* Na2Cd3(P2O7)2 (P-1), p-type carriers: r2SCAN + spin-orbit coupling (remark: The holes are so heavy that they may hop rather than move in bands, which the calculation assumes) thermoelectric power at 900 K and a carrier density of 1e+18 cm⁻³ 828 μV K⁻¹, thermoelectric power at 900 K and a carrier density of 1e+19 cm⁻³ 630 μV K⁻¹, thermoelectric power at 900 K and a carrier density of 1e+20 cm⁻³ 432 μV K⁻¹, thermoelectric power at 900 K and a carrier density of 1e+21 cm⁻³ 235 μV K⁻¹
* NaBaBO3 (C2/m), p-type carriers: HSE06 + spin-orbit coupling (remark: The holes are so heavy that they may hop rather than move in bands, which the calculation assumes) thermoelectric power at 900 K and a carrier density of 1e+18 cm⁻³ 840 μV K⁻¹, thermoelectric power at 900 K and a carrier density of 1e+19 cm⁻³ 642 μV K⁻¹, thermoelectric power at 900 K and a carrier density of 1e+20 cm⁻³ 444 μV K⁻¹, thermoelectric power at 900 K and a carrier density of 1e+21 cm⁻³ 247 μV K⁻¹
* Rb3(CO3)F (R-3c), holes: HSE06 + spin-orbit coupling (remark: The holes are so heavy that they may hop rather than move in bands, which the calculation assumes) thermoelectric power at 900 K and a carrier density of 1e+18 cm⁻³ 787 μV K⁻¹, thermoelectric power at 900 K and a carrier density of 1e+19 cm⁻³ 588 μV K⁻¹, thermoelectric power at 900 K and a carrier density of 1e+20 cm⁻³ 390 μV K⁻¹, thermoelectric power at 900 K and a carrier density of 1e+21 cm⁻³ 186 μV K⁻¹
* Ba3Sc2MoO9 (P-3m1), p-type carriers: HSE06 + spin-orbit coupling thermoelectric power at 900 K and a carrier density of 1e+18 cm⁻³ 844 μV K⁻¹, thermoelectric power at 900 K and a carrier density of 1e+19 cm⁻³ 645 μV K⁻¹, thermoelectric power at 900 K and a carrier density of 1e+20 cm⁻³ 447 μV K⁻¹, thermoelectric power at 900 K and a carrier density of 1e+21 cm⁻³ 251 μV K⁻¹